Simulation summary

When SrBrCl in P-62m is calculated with r2SCAN, quasi-harmonic to first order, at constant pressure, the r2SCAN isobaric heat capacity at room temperature is 76.2 J/(mol K). When BaCo₂Ge₂O₇ in Cmcm is calculated with r2SCAN, quasi-harmonic to first order, at constant pressure, with the electrons' part, if any, the r2SCAN isobaric heat capacity at room temperature is 230 J/(mol K). When CaBe₂P₂ in P-3m1 is calculated with r2SCAN, quasi-harmonic to first order, at constant pressure, the r2SCAN isobaric heat capacity at room temperature is 103.0 J/(mol K). We ran r2SCAN, quasi-harmonic to first order, at constant pressure on SrBiO₂I in Cmcm and found that its r2SCAN isobaric heat capacity at room temperature is 113.0 J/(mol K).